Simulation summary

## schafarzikite-type NiSb$_{2}$O$_{4}$, temperature: 300 K
r2SCAN+U results
lattice thermal conductivity within one 100 nm grain (a): 2.1 W/(m K)
lattice thermal conductivity within one 100 nm grain (b): 2.1 W/(m K)
lattice thermal conductivity within one 100 nm grain (c): 3.0 W/(m K)

## Ga$_{4}$CdAs$_{4}$S in R3m, temperature: 600 K
r2SCAN meta-GGA results
lattice thermal conductivity within one 100 nm grain (a): 5.5 W/(m K)
lattice thermal conductivity within one 100 nm grain (b): 5.5 W/(m K)
lattice thermal conductivity within one 100 nm grain (c): 1.9 W/(m K)

## perovskite GaDyO$_{3}$, temperature: 600 K
r2SCAN meta-GGA results
lattice thermal conductivity within one 100 nm grain (a): 2.8 W/(m K)
lattice thermal conductivity within one 100 nm grain (b): 3.1 W/(m K)
lattice thermal conductivity within one 100 nm grain (c): 2.9 W/(m K)

## LaSF in P4/nmm, temperature: 300 K
r2SCAN meta-GGA results
lattice thermal conductivity within one 100 nm grain (a): 3.6 W/(m K)
lattice thermal conductivity within one 100 nm grain (b): 3.6 W/(m K)
lattice thermal conductivity within one 100 nm grain (c): 3.3 W/(m K)

## magnesium zinc fluoride (Mg$_{2}$ZnF$_{6}$) in P-3m1, temperature: 600 K
r2SCAN meta-GGA results
lattice thermal conductivity within one 100 nm grain (a): 2.4 W/(m K)
lattice thermal conductivity within one 100 nm grain (b): 2.4 W/(m K)
lattice thermal conductivity within one 100 nm grain (c): 1.7 W/(m K)

## LaAgMo2O8 in I-4, at 600 K
r2SCAN meta-GGA results
lattice thermal conductivity within one 100 nm grain (a): 1.1 W/(m K)
lattice thermal conductivity within one 100 nm grain (b): 1.1 W/(m K)
lattice thermal conductivity within one 100 nm grain (c): 1.0 W/(m K)

## Ca3RhO6 in R-3, at 600 K
r2SCAN meta-GGA results
lattice thermal conductivity within one 100 nm grain (a): 3.0 W/(m K)
lattice thermal conductivity within one 100 nm grain (b): 3.0 W/(m K)
lattice thermal conductivity within one 100 nm grain (c): 2.5 W/(m K)

## strontium osmium oxide (Sr$_{7}$Os$_{4}$O$_{19}$) in C2/m, temperature: 600 K
r2SCAN meta-GGA results
lattice thermal conductivity within one 100 nm grain (a): 0.90 W/(m K)
lattice thermal conductivity within one 100 nm grain (b): 1.3 W/(m K)
lattice thermal conductivity within one 100 nm grain (c): 1.1 W/(m K)

## Ca(HSeO$_{3}$)$_{2}$·H$_{2}$O in P-1, temperature: 300 K
r2SCAN meta-GGA results
lattice thermal conductivity within one 100 nm grain (a): 1.3 W/(m K)
lattice thermal conductivity within one 100 nm grain (b): 1.8 W/(m K)

## orthorhombic YNaCs$_2$Sb$_2$ in Ibam, no. 72, T/K = 300
r2SCAN+rVV10 results
lattice thermal conductivity within one 100 nm grain (a): 0.86 W/(m K)
lattice thermal conductivity within one 100 nm grain (b): 0.54 W/(m K)
lattice thermal conductivity within one 100 nm grain (c): 1.2 W/(m K)

## Mg2SiO4 in Cmc21, at 300 K
r2SCAN meta-GGA results
lattice thermal conductivity within one 100 nm grain (a): 12 W/(m K)
lattice thermal conductivity within one 100 nm grain (b): 4.6 W/(m K)
lattice thermal conductivity within one 100 nm grain (c): 5.7 W/(m K)

## yttrium copper hafnium sulfide (YCuHfS$_{4}$) in Imma, temperature: 300 K
r2SCAN meta-GGA results
lattice thermal conductivity within one 100 nm grain (a): 1.8 W/(m K)
lattice thermal conductivity within one 100 nm grain (b): 1.4 W/(m K)
lattice thermal conductivity within one 100 nm grain (c): 1.3 W/(m K)

## MnLiBO$_{3}$ in P-6, temperature: 300 K
r2SCAN+U results
lattice thermal conductivity within one 100 nm grain (a): 3.9 W/(m K)
lattice thermal conductivity within one 100 nm grain (b): 3.9 W/(m K)
lattice thermal conductivity within one 100 nm grain (c): 13 W/(m K)

## Ca2WO5 in C2, at 600 K
r2SCAN meta-GGA results
lattice thermal conductivity within one 100 nm grain (a): 2.4 W/(m K)
lattice thermal conductivity within one 100 nm grain (b): 2.0 W/(m K)
lattice thermal conductivity within one 100 nm grain (c): 2.6 W/(m K)

## Rb$_{2}$SiS$_{3}$ in C2/m, temperature: 300 K
r2SCAN+rVV10 results
lattice thermal conductivity within one 100 nm grain (a): 0.61 W/(m K)
lattice thermal conductivity within one 100 nm grain (b): 0.89 W/(m K)
lattice thermal conductivity within one 100 nm grain (c): 0.54 W/(m K)

## Na$_{2}$KP$_{3}$O$_{9}$ in P-1, temperature: 300 K
r2SCAN meta-GGA results
lattice thermal conductivity within one 100 nm grain (a): 1.1 W/(m K)
lattice thermal conductivity within one 100 nm grain (b): 0.91 W/(m K)
lattice thermal conductivity within one 100 nm grain (c): 0.92 W/(m K)